formula & symmetry & theory & remark & r22^el [pm/V] & r12^el [pm/V] & r61^el [pm/V] & r52^el [pm/V] & r41^el [pm/V] & r32^el [pm/V] \\
\hline
barium hexafluoroarsenate & P1 & r2SCAN and r2SCAN+rVV10 & signs depend on the cell's orientation & -0.38 & 0.26 & 0.25 & 0.14 & 0.14 & 0.02 \\